{"compound": "Ba2Sc2O5", "space_group": "Ima2, No. 46", "system": "carriers: electrons", "method": "HSE06 hybrid DFT", "HSE06 electron effective mass along the lightest direction [m0]": 0.66, "effective mass m* of electrons along the axis of largest mass from the HSE06 hybrid functional [m0]": 0.82, "assured m*_DOS,e (HSE06) [m0]": 0.72, "HSE06 Fermi surface complexity factor for electrons": 0.9, "assured electron complexity factor (HSE06)": 0.9, "min[E_CB2(k) − E_CB1(k)] for k near the CBM (HSE06) [eV]": 1.03}